ZnBe3Se4 [No. 215], interstitial H (H_{i}) by DD-RSH-CAM => transition level above valence band (+1/-1) 1.88 eV, transition level below conduction band (+1/-1) 2.11 eV
Y2ScN3 [No. 164], Mn-on-Sc substitution (MnSc) by r2SCAN with HSE06 band edges (remark: further charges may be stable) => transition level above valence band (+1/0) 0.84 eV
amorphous ZrO2, holes trapped by the film itself, mean over sites by hybrid DFT (HSE06) (remark: this method failed its lab check; a learned potential made the glass) => transition level above valence band (+2/+1) 1.75 eV, transition level below conduction band (+2/+1) 3.45 eV, transition level above valence band (+1/0) 0.97 eV, transition level below conduction band (+1/0) 4.24 eV, transition level above valence band (+2/0) 1.36 eV, transition level below conduction band (+2/0) 3.85 eV
CdZn4S5 [P3m1], S vacancy, site 1b at 1/3 2/3 0.77 by hybrid DFT (HSE06) (remark: further charges may be stable) => transition level above valence band (+2/0) 1.51 eV, transition level below conduction band (+2/0) 1.06 eV
YAlTeO6 [No. 163], Mg-on-Al substitution (MgAl) by hybrid DFT (HSE06) (remark: further charges may be stable) => transition level above valence band (0/-1) 0.82 eV, transition level below conduction band (0/-1) 4.82 eV
CaF2 [Fm-3m], Na on Ca's site next to Na on Ca's site by PBE0 => transition level above valence band (+1/0) 1.06 eV, transition level above valence band (0/-1) 1.71 eV, transition level above valence band (-1/-2) 2.44 eV
Cd4TeSe3 [No. 25], Te vacancy (VTe) by DD-RSH-CAM (remark: further charges may be stable) => transition level above valence band (+2/0) 1.21 eV, transition level below conduction band (+2/0) 0.49 eV
cotunnite hafnium oxide, O interstitial (O_{i}) by r2SCAN with HSE06 band edges => transition level above valence band (+2/+1) 0.38 eV, transition level below conduction band (+2/+1) 4.60 eV, transition level above valence band (+1/0) 0.86 eV, transition level below conduction band (+1/0) 4.11 eV, transition level above valence band (0/-2) 3.34 eV, transition level below conduction band (0/-2) 1.64 eV